a tetragonal Nb4O5(100)/cubic CdTe(110) stack was studied in r²SCAN+rVV10, where its shortest nearest-neighbour distance across the interface equals 2.82 Å and its interfacial dipole equals 0.31 eV.
Within r²SCAN+rVV10, a cubic YSb(100)/hexagonal AlN(10-10) stack is found to have a shortest nearest-neighbour distance across the interface of 2.23 Å and an interfacial dipole of -0.01 eV.
Within r²SCAN+rVV10, an α-Ta(110)/cubic AlAs(110) stack is found to have a shortest nearest-neighbour distance across the interface of 2.61 Å and an interfacial dipole of 0.483 eV.
a trigonal SiO2(10-11)/orthorhombic InBr(010) stack, lattice match 2 was studied in r²SCAN+rVV10, where its shortest nearest-neighbour distance across the interface equals 2.10 Å.
a cubic Ca3BiN(110)/tetragonal BaTiO3(110) stack was studied in r²SCAN+rVV10, where its shortest nearest-neighbour distance across the interface equals 2.22 Å.
a hexagonal C(0001)/rhombohedral ZnPtF6(12-32) stack was studied in r²SCAN+rVV10, where its shortest nearest-neighbour distance across the interface equals 2.75 Å and its interfacial dipole equals -2.45 eV.
Within r²SCAN+rVV10, Fm-3m ErAs(100) on F-43m CdSe(100), fit 2 is found to have a shortest nearest-neighbour distance across the interface of 2.66 Å and an interfacial dipole of -0.335 eV.
Within r²SCAN+rVV10, a cubic Nb3Pt(100)/tetragonal HfO2(001) stack is found to have a shortest nearest-neighbour distance across the interface of 2.18 Å and an interfacial dipole of -0.686 eV.